First-principles data

With r²SCAN, we obtain for the Si$_{\mathrm{Ga}}$–V$_{\mathrm{Ga}}$ pair in IGZO (InGaZnO$_{4}$) [No. 10] (ordered alloy structure) (remark: the host may rearrange around Si_Ga–v_Ga(+1); Si_Ga–v_Ga can rearrange into a lower defect; the host may rearrange around v_Ga(0); v_Ga can rearrange into a lower defect) a binding energy (positive if they attract) (Si_Ga(+1) + v_Ga(0) → Si_Ga–v_Ga(+1)) of 0.72 eV.